compound & symmetry & theory & result & experiment \\
\hline
MnIr5 & Cmmm & PBEsol & λ$_{ep}$ (minority spin) 0.38; minority-spin transport electron-phonon coupling constant 0.39 & - \\
epsilon-Cu$_3$Sn & Pmmn & PBEsol with spin–orbit coupling & λ$_e$-ph 0.27; Σλ_ν/λ for the three lowest phonon branches (ν = 1–3) 28 %; superconducting transition temperature 0.00 K; superconducting critical temperature T$_c$ (anisotropic calculation) 0.00 K; Sommerfeld constant γ including the electron-phonon factor (1 + λ) 3.1 mJ/(K² mol of formula units); total density of states at E$_F$ (spin up + spin down) 0.26 per eV per atom & Cu3Sn (phase not stated): superconducting temperature 1.31 K \\
L12 TiRh$_3$ & - & r2SCAN & λ$_e$-ph 0.42; Σλ_ν/λ for the three lowest phonon branches (ν = 1–3) 25 %; superconducting transition temperature 0.56 K; superconducting critical temperature T$_c$ (anisotropic calculation) 0.64 K; critical temperature T$_c$ estimated with McMillan's equation 0.62 K; Allen–Dynes T$_c$ 0.63 K & - \\
PtSi$_2$ & Pnnm & PBEsol with spin–orbit coupling & λ$_e$-ph 0.38; Σλ_ν/λ for the three lowest phonon branches (ν = 1–3) 32 %; superconducting transition temperature 0.22 K; superconducting critical temperature T$_c$ (anisotropic calculation) 0.31 K; critical temperature T$_c$ estimated with McMillan's equation 0.27 K; Allen–Dynes T$_c$ 0.28 K & - \\
MAX-phase Mo$_2$GaC & - & r2SCAN & λ$_e$-ph 0.86; Σλ_ν/λ for the three lowest phonon branches (ν = 1–3) 24 %; superconducting transition temperature 9.8 K; superconducting critical temperature T$_c$ (anisotropic calculation) 11 K; critical temperature T$_c$ estimated with McMillan's equation 11 K; Allen–Dynes T$_c$ 11 K & superconducting temperature 3.9 K (MAX phase) \\
ThPtGa & P-62m & PBEsol with spin–orbit coupling & λ$_e$-ph 0.25; Σλ_ν/λ for the three lowest phonon branches (ν = 1–3) 31 %; superconducting transition temperature 0.00 K; superconducting critical temperature T$_c$ (anisotropic calculation) 0.00 K; Sommerfeld constant γ including the electron-phonon factor (1 + λ) 3.1 mJ/(K² mol of formula units); total density of states at E$_F$ (spin up + spin down) 0.36 per eV per atom & - \\
Ho2CdGe2 & P4/mbm & r2SCAN & λ$_e$-ph 0.28; Σλ_ν/λ for the three lowest phonon branches (ν = 1–3) 19 %; superconducting transition temperature neglecting 4f magnetic moments 0.00 K; anisotropic superconducting T$_c$ neglecting 4f magnetic moments 0.00 K; Sommerfeld constant γ including the electron-phonon factor (1 + λ) 4.1 mJ/(K² mol of formula units); total density of states at E$_F$ (spin up + spin down) 0.27 per eV per atom & - \\
Ca3Ni7B2 & R-3m & r2SCAN & λ$_e$-ph 0.12; Σλ_ν/λ for the three lowest phonon branches (ν = 1–3) 16 %; superconducting transition temperature 0.00 K; superconducting critical temperature T$_c$ (anisotropic calculation) 0.00 K; Sommerfeld constant γ including the electron-phonon factor (1 + λ) 6.7 mJ/(K² mol of formula units); total density of states at E$_F$ (spin up + spin down) 0.21 per eV per atom & - \\
LaOs$_2$Si$_2$ & I4/mmm & r2SCAN & λ$_e$-ph 0.26; Σλ_ν/λ for the three lowest phonon branches (ν = 1–3) 33 %; superconducting transition temperature 0.00 K; superconducting critical temperature T$_c$ (anisotropic calculation) 0.00 K; Sommerfeld constant γ including the electron-phonon factor (1 + λ) 5.9 mJ/(K² mol of formula units); total density of states at E$_F$ (spin up + spin down) 0.40 per eV per atom & - \\